| Compound | Symmetry | System | Method | Remark | Energy relative to the R3m order with 29% unlike pairs [meV/atom] |
|---|---|---|---|---|---|
| Zn7S4Se3 | R3m | R3m order with 14% unlike pairs | PBE0 | doubtful: it includes the strain energy of another functional's geometry | -0.150 |